Computed values

With r2SCAN, we obtain for orthorhombic IrPtB (Fddd) a crystal density of 17.04 g/cm³, a cohesive energy of the solid of 6.39 eV per atom and a N(EF) of 0.46 per eV per atom.

Calculations on rhombohedral LiSmSe₂ (R3̄m) with r2SCAN+rVV10 yield a crystal density of 5.48 g/cm³ and an energy relative to the most stable decomposition products of -18 meV/atom.

Calculations on rhombohedral K₂IBr (R3̄m) with PBE yield a crystal density of 2.83 g/cm³, an energy relative to the most stable decomposition products of 6 meV/atom and a cohesive energy of the solid of 2.74 eV per atom.

Calculations on orthorhombic Mn₂PtAl₂ (Cmmm) with r2SCAN+rVV10 yield a crystal density of 8.38 g/cm³, a cohesive energy of the solid of 4.69 eV per atom and a N(EF) of 0.423 per eV per atom.